Q: What does r2SCAN+rVV10, calibrated give for EuSn₃I₈ (R3̄m, no. 166)?
A: The IS (119Sn) is 4.06 mm/s.